Simulation summary

CaMgPd2 (space group Fm-3m) by DFT-r2SCAN -> magnetic moment 0.00 μB per formula unit
orthorhombic RbNaSe (space group No. 62) by DFT-PBE -> total spin moment 0.00 μB per formula unit
monoclinic Na2ScInBr6 (space group No. 12) by r2SCAN+rVV10 -> total spin moment 0.00 μB per formula unit
monoclinic Ag2MnSiSSe3 (space group No. 8) by DFT-r2SCAN (remark: another spin order may be lower) -> magnetic moment 5.00 μB/formula unit
Ca3TiV12O32 (space group C2/m) by DFT-HSE06 (remark: the magnetic order is undecided) -> net magnetic moment 6.00 μB/formula unit
tetragonal UHg2Zn2 (space group No. 139) by DFT-PBE -> net magnetic moment 0.00 μB per formula unit
monoclinic RbSc4Zr3N8 (space group No. 10) by DFT-r2SCAN -> magnetic moment per formula unit 0.00 μB
monoclinic CaCoTeO5 (space group No. 15) by r2SCAN+U -> total magnetic moment per formula unit 0.00 μB
Ca3MgTe4 (space group R-3m) by DFT-r2SCAN -> magnetic moment 0.00 μB per formula unit
tetragonal Mn2Au4ZnAl (space group No. 123) by DFT-PBE -> net magnetic moment 0.00 μB per formula unit
orthorhombic K2O2 (dipotassium peroxide) (space group No. 71) by r2SCAN+rVV10 -> magnetic moment 0.00 μB per formula unit
cubic Ti4Cu2N (space group No. 227) by DFT-r2SCAN -> net magnetic moment per formula unit 2.29 μB
orthorhombic SrCa3FePtO8 (space group No. 38) by DFT-PBEsol (remark: another spin order may be lower) -> magnetic moment per formula unit 3.96 μB
YCo4Si2 (space group P42/mnm) by DFT-r2SCAN (remark: the magnetic order is undecided) -> net magnetic moment 5.56 μB per formula unit
orthorhombic Lu3GaO6 (space group No. 36) by DFT-PBE -> magnetic moment 0.00 μB/formula unit
tetragonal CrAgAl2 (space group No. 99) by DFT-r2SCAN -> total magnetic moment 0.00 μB per formula unit